DFT results

[r2SCAN+rVV10] amorphous 93.6TiO2–6.4Sc2O3 (mol%) (remark: a learned potential made the glass): harmonic heat capacity at 500 K = 0.820 J g⁻¹ K⁻¹, harmonic heat capacity at 600 K = 0.851 J g⁻¹ K⁻¹